Simulation summary

formula  symmetry  case  theory  remark  result
TiSiC2  P-4m2  +1% uniaxial strain along [001]  DFT (PBEsol)  -  lowest zone-center optical phonon frequency (negative if imaginary) 133.7 cm^-1
BaZn2Ga2  I4/mmm  -  DFT (r2SCAN)  -  worst-axis resistivity scaling figure of merit ρ0 × λ 19.5 ×10⁻¹⁶ Ω m²
NaMnSn2Cl8  P2/m  -  r2SCAN+U+rVV10  -  closest Mn–Cl contact distance 2.51 Å; closest Sn–Cl contact distance 2.69 Å; closest Na–Cl contact distance 2.77 Å
ordered MoTe1.5Se0.5  P-6m2  -  r2SCAN+rVV10  -  closest Mo–Se contact distance 2.57 Å; closest Mo–Te contact distance 2.71 Å
Fm-3m LiCl(100) on I-42d CuInSe2(101)  -  -  r2SCAN+rVV10 with HSE06 band edges  -  ΔEv (LiCl relative to CuInSe2) -3.05 eV; ΔEc (LiCl relative to CuInSe2) 4.10 eV
germanium carbide  R-3m  -1% (0001) biaxial strain  HSE12s  -  calculated direct band gap 2.954 eV
Ba2Cd(HPO4)2(H2PO4)2(0 0 1)  P21/c  top layer O (out of BaO), then 2 H, from the bulk band edges  DFT (r2SCAN)  -  surface ionisation energy 8.50 eV
Ti2Fe2Ni2GaAl  P-4m2  -  DFT (r2SCAN)  -  mean net atomic charge of Ti from Bader analysis 1.34 e; mean net atomic charge of Fe from Bader analysis -0.89 e; mean net atomic charge of Ni from Bader analysis -1.18 e; mean net atomic charge of Ga from Bader analysis -0.11 e; mean net atomic charge of Al from Bader analysis 1.56 e
PrPaC2(10-14)  R-3m  -  RPBE  -  N adsorption energy (RPBE) -1.11 eV
Mo4FeB3  I4/mcm  -  DFT (r2SCAN)  metallic, and in good metals electrons carry most of the heat  bulk/shear modulus ratio 1.84; longitudinal sound velocity vL 7.64 km s⁻¹; S-wave velocity VS 4.29 km s⁻¹; average sound velocity 4.77 km s⁻¹; Debye temperature TD 636 K; minimum lattice thermal conductivity κ_min 1.8 W/m·K
cadmium pyrovanadate(1 1 2)  I41md  -  r2SCAN+U  may be polar  E_surf 0.88 J m⁻²
Ta2RuPt  C2/m  -  DFT (r2SCAN)  -  V/N 16.1 Å3/atom
Ca2Co7  R-3m  -  DFT (r2SCAN)  -  V/N 14.6 Å3/atom
LaIrAs2  R-3m  -  DFT (r2SCAN)  -  DOS at EF with SOC 0.002 per eV per atom
K4SrCl6  R-3c  -  r2SCAN+rVV10  -  n(K 3p) per atom summed over filled states 6.0; VBM-referenced center of mass of the occupied K 3p partial DOS -11.20 eV; n(Cl 3p) per atom summed over filled states 5.8; VBM-referenced center of mass of the occupied Cl 3p partial DOS -0.72 eV
Ta2NbMoCo12  C2  neutral Co vacancy (site 3 of 6), 32-atom supercell, elemental reference states  DFT (PBEsol)  -  defect formation enthalpy ΔHf 2.18 eV
LiTl2TiCl6  C2/m  -  r2SCAN+U+rVV10 shifted to the HSE06 gap  -  refractive index n (λ → ∞) 1.96; ε∞ 3.85; refractive index n (λ = 589 nm) 2.02; long-wavelength Δn 0.025; birefringence at 589 nm 0.029; νd 25
CsKSeO3  P-3m1  -  DFT (r2SCAN)  -  n(Cs 5p) per atom summed over filled states 5.9; VBM-referenced center of mass of the occupied Cs 5p partial DOS -6.79 eV; n(K 3p) per atom summed over filled states 6.0; VBM-referenced center of mass of the occupied K 3p partial DOS -11.99 eV; n(Se 4p) per atom summed over filled states 2.2; VBM-referenced center of mass of the occupied Se 4p partial DOS -4.40 eV
Mg14ZnNiO16  Pmmm  -  r2SCAN+U  -  bulk/shear modulus ratio 1.32; longitudinal sound velocity vL 9.24 km s⁻¹; S-wave velocity VS 5.67 km s⁻¹; average sound velocity 6.26 km s⁻¹; Debye temperature TD 885 K; minimum lattice thermal conductivity κ_min 2.6 W/m·K
Hf2S(10-10) [P63/mmc] on SrGd2O4(100) [Pnma]  -  -  r2SCAN+rVV10  this method failed a lab check: work of separation  ideal work of separation (W_sep) 1.90 J m⁻²
NbN  Fm-3m  dilute Ru solute  DFT (r2SCAN)  it replaces Nb; with a chemical potential of -0.69 eV for the replaced atom  E_sol relative to the pure solute element 2.78 eV
tin selenide  P21/m  -  DFT (r2SCAN)  The slope is steeper than 3 meV/K, far beyond any that we have tested, so it's doubtful; By 300 K the gap moves by over half of itself, which is too much for a theory of second order  hole Fröhlich coupling constant 0.36; Frohlich parameter (electron) 0.53
AuMgBi  R-3m  -  DFT (PBEsol)  -  near-Fermi-level density of states (DOS, window half-width ≈ 0.2 eV) 0.418 states/eV per atom; shear modulus (VRH average) 17.55 GPa; polycrystalline Young's modulus (Hill) 48.53 GPa; νH 0.382; isotropic aggregate VP 3.080 km s⁻¹; polycrystalline shear wave velocity 1.344 km s⁻¹
Rb3CaMg2F9  P-3m1  -  DFT (r2SCAN)  -  V/N 14.6 Å3/atom
ordered BaGe1.5Si0.5  Fmmm  -  DFT (r2SCAN)  -  n(Si 3p) per atom summed over filled states 3.1; centre of gravity of the occupied Si 3p states with respect to the Fermi energy -3.32 eV
Sr3As4O12I2(0001)  P-3  -  r2SCAN+rVV10  -  surface ionisation energy 7.57 eV
CaCoRuB2  I-4m2  -  DFT (r2SCAN)  -  electric field gradient (EFG) Vzz at boron nuclei 1.61 ×10²¹ V/m²; EFG asymmetry parameter η at the B site 0.33; absolute value of the nuclear quadrupole coupling constant of boron 1.58 MHz; max. NQR freq. (B) 0.806 MHz
CuAuSe3  Pnma  -  DFT (r2SCAN)  metallic, and in good metals electrons carry most of the heat  bulk/shear modulus ratio 2.29; longitudinal sound velocity vL 2.92 km s⁻¹; S-wave velocity VS 1.53 km s⁻¹; average sound velocity 1.72 km s⁻¹; Debye temperature TD 180 K; minimum lattice thermal conductivity κ_min 0.41 W/m·K
CsBiSiS4  P21/c  -  r2SCAN shifted to the HSE06 gap + spin-orbit coupling  -  refractive index n (λ → ∞) 2.46; ε∞ 6.03; refractive index n (λ = 589 nm) 2.71; long-wavelength Δn 0.140; birefringence at 589 nm 0.214; direct absorption onset at α = 1 μm⁻¹ 2.72 eV
Nb2Fe3Ni  R-3m  spins up-up-down  DFT (PBEsol)  -  magnetization M 0.05 μB per atom
Sr2SCl2  P-3m1  -  r2SCAN+D3(BJ)  doubtful: it relaxed to a cell whose proportions differ from the given one's by over 8%  lowest zone-center optical phonon frequency (negative if imaginary) 80.61 cm^-1
B6PBi3Sb2  P3m1  -  vdW-DF2  -  E_form 0.64 eV/atom